First-principles data

With r2SCAN meta-GGA, we obtain for orthorhombic SnCrAgSe4 (space group Imma) (remark: other calculations of this phase find no net moment) a magnetic moment of 3.00 μB per formula unit. Calculations on monoclinic SrBaI4 (space group P21/m) with r2SCAN meta-GGA yield a net moment of 0.00 μB/formula unit. Calculations on tetragonal MoCrSm2O8 (space group I-4m2) with HSE06 hybrid DFT (remark: another spin order may be lower) yield a net magnetic moment of 12.0 μB per formula unit. Calculations on orthorhombic PtVTa2 (space group Ama2) with DFT (PBE) yield a magnetic moment of 0.54 μB per formula unit. With r2SCAN meta-GGA, we obtain for orthorhombic TaDyON2 (space group Pna21) (remark: 4f moments left out) a total magnetic moment per formula unit of 0.00 Bohr magnetons. Calculations on trigonal MgSi5 (space group P31m) with r2SCAN meta-GGA yield a net moment of 0.00 μB/formula unit. With LDA (VWN), we obtain for antiperovskite InEr3C (remark: not the ground state) a net magnetic moment of 8.47 μB/formula unit. With r2SCAN+rVV10, we obtain for rhombohedral In2YTe4 (space group R-3m) a magnetic moment per formula unit of 0.00 μB. With r2SCAN+U, we obtain for trigonal FeAs2O6 (space group P-31m) a magnetic moment per formula unit of 0.00 μB. Calculations on hexagonal Ru3Zr3SiP2 (space group P-62m) with r2SCAN meta-GGA yield a total magnetic moment per formula unit of 0.00 μB. With r2SCAN meta-GGA, we obtain for triclinic potassium fluoroformate (KCO2F) (space group P1) a magnetic moment per formula unit of 0.00 μB. Calculations on cotunnite-type calcium fluoride with HSE06 hybrid DFT yield a net moment of 0.00 μB/formula unit. Calculations on cubic Tl3Sb (space group Fm-3m) with r2SCAN meta-GGA yield a total magnetic moment of 0.00 μB/formula unit. Calculations on monoclinic AlCoCs2O4 (space group C2) with r2SCAN+U yield a total magnetic moment of 0.00 μB per formula unit. With r2SCAN meta-GGA, we obtain for tetragonal SbBO4 (space group I-4) a magnetic moment per formula unit of 0.00 μB. Calculations on tetragonal PdBe4BaN4 (space group P4/mcc) with r2SCAN+rVV10 yield a total magnetic moment of 0.00 μB per formula unit. With r2SCAN meta-GGA, we obtain for cubic CoFe7 (space group Im-3m) a net moment of 20.19 μB/formula unit. Calculations on orthorhombic AlCoRh (space group Fmmm) with DFT (PBEsol) (remark: another spin order may be lower) yield a magnetic moment of 1.76 μB per formula unit. Calculations on orthorhombic antimony trioxide (Sb2O3) (space group Pnma) with DFT (PBE) yield a total spin moment per formula unit of 0.00 μB. Calculations on hexagonal Rh6LuSiAs3 (space group P-6m2) with r2SCAN meta-GGA yield a net moment per formula unit of 0.00 μB. Calculations on orthorhombic Cs2Te3 (space group Cmc21) with r2SCAN meta-GGA yield a net moment per formula unit of 0.00 μB. With r2SCAN+rVV10, we obtain for monoclinic CrCsP2Se5S2 (space group C2) a magnetic moment per formula unit of 0.00 μB. Calculations on rhombohedral SrTl2O2 (space group R-3m) with r2SCAN+rVV10 yield a magnetic moment per formula unit of 0.00 μB. With r2SCANh, we obtain for triclinic Ga31O48B (space group P1) a magnetic moment of 0.00 μB per formula unit.